DFT results

According to r2SCAN+rVV10 with HSE06 band edges, BAs(110) (F-43m) on CaS(100) (Fm-3m) has a valence offset (film less substrate) of 1.13 eV and a conduction offset (film less substrate) of -0.51 eV. At the hybrid DFT (HSE06) level, LaNpO5 [C2/c, #15] shows a calculated least direct gap of 3.07 eV, a calculated band gap with spin-orbit coupling of 2.62 eV and a calculated least direct gap with spin-orbit coupling of 2.62 eV.